Simulation summary

- LiNbO3-type GeO3Zn (R3c), neutral point defect V_O, O-rich: r2SCAN ΔEf 4.61 eV
- CaCe2N5P (I4/mcm), neutral point defect V_Ca, Ca-rich: r2SCAN ΔEf 5.84 eV
- Ta2NbMoS8 (Pmm2), neutral S vacancy (next to 1 Nb and 2 Ta), 24-atom cell, from the pure elements: r2SCAN+rVV10 ΔEf 2.74 eV
- Be12Mo (I4/mmm), neutral point defect V_Mo, 52-atom cell, Mo-rich: r2SCAN+SOC (remark: doubtful: it includes the strain energy of another functional's geometry) ΔEf 3.59 eV